DFT results

Ag₃VO₄ in C2/c, No. 15, neutral Ag monovacancy, site 4a at 0 0 0, Ag-rich
functional: r²SCAN
formation energy before geometry optimization: 0.86 eV

VCrPt₃ in C2/c, No. 15
functional: r²SCAN
V–Pt nearest-neighbor distance: 2.67 angstrom
Cr–Pt nearest-neighbor distance: 2.68 angstrom
distance between nearest platinum atoms: 2.71 angstrom